DFT results

- orthorhombic CsP (No. 19): r2SCAN+rVV10 shifted to the HSE06 gap calculated energy difference ΔE (absorption onset minus band gap) 0.26 eV, direct-transition absorption onset at α = 10 × 10⁴ cm⁻¹ 2.28 eV, coefficient of direct absorption for 589 nm light 8.7 per μm, ideal PCE at 0.5 μm absorber thickness (direct transitions only) 23.4 %
- (10$\bar{1}$) monoclinic SeO$_2$ surface (No. 4): r2SCAN+rVV10 surface energy σ 0.2 J/m²
- rhombohedral MgY$_2$Se (No. 166): r2SCAN+rVV10 absorption cross section per unit volume of a small sphere in water from 400 to 700 nm 22 μm²/μm³, absorption cross section per unit volume of a small sphere in water from 700 to 1350 nm 9.0 μm²/μm³
- NiPdZnGa (P4mm): r²SCAN ε$_2$^inter(0.5 eV) 41, ε$_2$^inter(0.75 eV) 20, ε$_2$^inter(1 eV) 14, ε$_2$^inter(1.25 eV) 7.5, ε$_2$^inter(1.5 eV) 7.4, ε$_2$^inter(2 eV) 8.9
- Co2SiGe (P21): HSEsol calculated band-gap energy 0.0 eV
- monoclinic Co$_2$P$_3$O$_{10}$ (No. 11): HSE highest Co on-site moment magnitude within atom-centered spheres 2.90 Bohr magnetons, highest O on-site moment magnitude within atom-centered spheres 0.10 Bohr magnetons
- tetragonal Au$_4$Cu$_2$O$_3$ (No. 134): r²SCAN V/N 16 Å³/atom
- trigonal HfCrMnO$_7$ (No. 163): r2SCAN+U+rVV10 shear elastic modulus 44 GPa, Young modulus 107 GPa
- monoclinic IrAcNa$_2$O$_6$ (No. 14): r²SCAN 2p orbital population per O atom (occupied states) 4.8, occupied O 2p band center relative to the valence band maximum -2.54 eV
- cubic InMgCaSr (No. 216): r²SCAN 5s orbital population per In atom (occupied states) 1.6, occupied In 5s band center relative to the Fermi level -5.15 eV, 5p orbital population per In atom (occupied states) 3.6, occupied In 5p band center relative to the Fermi level -1.15 eV
- monoclinic ZnHgCdS$_3$ (No. 4), Ag$_{\mathrm{Hg}}$, 1 in 6: r²SCAN a 6.983 Å, lattice parameter b 6.596 Å, c lattice constant 6.991 Å, average bond length at the dopant site (4 nearest neighbors) 2.525 Å, relative change in mean atomic volume -0.704 %
- tetragonal Ni$_5$Fe$_4$ (No. 139): r²SCAN total magnetic moment per atom 1.7 μ_B/atom
- tetragonal Ga$_2$Ta$_3$ (No. 127): r2SCAN with spin–orbit coupling (remark: The undoped crystal's own electrons and holes change the coefficient by 10 μV/K or more up to 10²¹ per cm³ at 300 K, up to 10²¹ at 600 K and up to 10²¹ at 900 K, and the second set's often at heavier doping and lower temperature too. Those values hang on the overlap, and on giving electrons and holes the same relaxation time. HSE06 gives these bands no gap) intrinsic thermopower at 300 K with a scattering rate proportional to the density of states 5 uV/K, intrinsic thermopower at 600 K with a scattering rate proportional to the density of states 7 uV/K, intrinsic thermopower at 900 K with a scattering rate proportional to the density of states 7 uV/K
- monoclinic SnS$_2$O$_6$ (No. 14), Cr$_{\mathrm{Sn}}$, in the growth that favours it most: r2SCAN with HSE06 band edges (remark: further charges may be stable) ΔH$_f$ (E$_F$ = E$_{VBM}$ + E$_g$/2) 0.76 eV
- rhombohedral RuNp$_3$Li$_3$S$_8$ (No. 166): HSE calculated band-gap energy 0.0 eV
- rhombohedral NbTlF$_6$ (No. 148): r²SCAN fluorine electric field gradient (V$_{zz}$) 3.51 ×10²¹ V/m², F quadrupolar asymmetry parameter η$_Q$ 0.17
- monoclinic KGdC$_2$O$_6$ (No. 15): r²SCAN shear elastic modulus 25 GPa, Young modulus 65 GPa
- AlPO4 (P21), -2.4% biaxial strain in the (001) plane: HSE a 4.960 Å, lattice parameter b 8.247 Å, c lattice constant 5.129 Å, calculated density 2.198 g/cc, avg. NN distance r$_{NN}$ 1.554 Å, minimum first-shell coordination distance d$_{min}$ of Al 1.722 Å [expt.: unstrained AlPO4 (berlinite, P3121): density 2.62 g/cm³ (calculated from X-ray cell)]
- trigonal TiBaAsPO$_8$ (No. 143): HSE calculated band-gap energy 4.5 eV
- monoclinic AmI$_3$O$_9$ (No. 14): r²SCAN energy separation between the spin-up and spin-down valence band maxima 1.89 eV, spin splitting between the conduction band edges 1.54 eV
- Cu2SnGeAs4 (I-4): GGA-PBEsol average DOS within approximately ±0.4 eV of the Fermi level 0.429 states/eV per atom, shear modulus (VRH average) 14.75 GPa, isotropic Young's modulus in the Voigt–Reuss–Hill (VRH) scheme 41.46 GPa, maximum phonon frequency at Γ (simulation cell) 252.1 1/cm, energy relative to the composition-weighted average of CuGeAs$_2$ and CuSnAs$_2$ in their I$\bar{4}$2d forms 2.452 meV/atom, polycrystalline Poisson's ratio ν (Hill average) 0.405
- monoclinic Tb$_2$OS$_2$ (No. 14), at 600 K: r²SCAN frequency ω at which the normalized cumulative κ$_L$ reaches 50% 44 1/cm, frequency ω at which the normalized cumulative κ$_L$ reaches 90% 137 1/cm
- tetragonal Fe$_2$SrBa$_2$O$_6$ (No. 139): r2SCAN+U shifted to the HSE06 gap refractive index at 589 nm (E ⊥ c) 2.16, refractive index at 589 nm for light polarized along c 2.07
- rhombohedral Zn$_2$Pd$_7$Sr$_3$ (No. 166): r²SCAN elastic modulus c$_{11}$ 148 GPa, elastic modulus c$_{12}$ 68.8 GPa, elastic modulus c$_{13}$ 63.5 GPa, elastic modulus c$_{33}$ 166 GPa, elastic modulus c$_{44}$ 33.9 GPa, elastic modulus c$_{14}$ 8.2 GPa